Task: estimate the DFT (PBEsol) result for LiTiO2 (P-3m1, #164).
Answer: density of states within about 0.2 eV of the Fermi level 0.338 states/eV per atom, mean Fermi velocity 4.478 10⁵ m/s, Drude plasma energy (mean over directions) 4.506 eV, Drude plasma energy (in the basal plane) 5.452 eV, Drude plasma energy (along c) 1.216 eV and resistivity times mean free path, ρλ (mean over directions) 11.19 10⁻¹⁶ Ω m²